Computed values

cubic strontium fluoride (space group Fm-3m) was studied in r2SCAN meta-GGA, where its volume of the unit cell (Z = 4) equals 194.2 Å³ and its volume per atom equals 16.18 Å³.
monoclinic YWN3 (space group P21/m) was studied in r2SCAN meta-GGA, where its volume of the unit cell (Z = 2) equals 156.2 Å³.
demicheleite-(Br) (bismuth sulfide bromide) was studied in rev-vdW-DF2, where its volume of the unit cell equals 329.3 Å³, its number of formula units Z equals 4 and its volume per atom equals 27.44 Å³.
Within GGA-PBEsol, rhombohedral MgZnHfSnO6 (space group R3) is found to have a volume of the unit cell (hexagonal axes, Z = 3) of 339.5 Å³.
monoclinic Rb3Na2Y5O10 (space group C2/m) was studied in r2SCAN meta-GGA, where its volume of the unit cell (40 atoms) equals 644.4 Å³.
Within PET-MAD-S 1.6 (machine-learned potential), Mg6Pd2AlGa (space group Pmm2) is found to have a volume of the unit cell of 189.6 Å³ and a number of formula units Z of 1.
Within HSE03, cubic HfWZn4 (space group F-43m) is found to have a volume of the unit cell of 360.2 Å³ and a number of atoms in the cell of 24.
Within GGA-PBEsol, tetragonal PdCo2MnNi4 (space group P-4m2) is found to have a volume of the unit cell (8 atoms) of 89.30 Å³.
Within OFR2, monoclinic Ba2BiTaO6 (space group C2/m) is found to have a volume of the unit cell of 311.2 Å³ and a number of formula units Z of 2.
Within rVV10, tetragonal NaH4WNS4 (space group I-4) is found to have a volume of the unit cell (Z = 2) of 405.9 Å³.
Within r²SCAN+U, monoclinic YCuFeO4 (space group P2/m) is found to have a volume of the unit cell of 172.8 Å³ and a number of atoms in the cell of 14.
Within SevenNet-l3i5 (machine-learned potential), cubic MoW3O8 (space group Pm-3m) is found to have a volume of the unit cell of 131.9 Å³ and a number of formula units Z of 1.